orthorhombic NaAuThSe3 [Cmcm] by r2SCAN+rVV10 -> mean net atomic charge of Na from Bader analysis 0.88 e, mean net atomic charge of Au from Bader analysis -0.27 e, mean net atomic charge of Th from Bader analysis 2.21 e, mean net atomic charge of Se from Bader analysis -0.94 e
tetragonal BaNiIrGe2 [I-4m2] by r2SCAN meta-GGA -> mean net atomic charge of Ba from Bader analysis 1.28 e, mean net atomic charge of Ni from Bader analysis -0.04 e, mean net atomic charge of Ir from Bader analysis -0.89 e, mean net atomic charge of Ge from Bader analysis -0.18 e
CuScW2O8 [C2/c] by r2SCAN meta-GGA -> mean net atomic charge of Cu from Bader analysis 0.99 e, mean net atomic charge of Sc from Bader analysis 2.17 e, mean net atomic charge of W from Bader analysis 3.06 e, mean net atomic charge of O from Bader analysis -1.16 e
BiFeIrO6 [P-31c] by r2SCAN+U -> mean net atomic charge of Bi from Bader analysis 2.36 e, mean net atomic charge of Fe from Bader analysis 1.95 e, mean net atomic charge of Ir from Bader analysis 1.96 e, mean net atomic charge of O from Bader analysis -1.04 e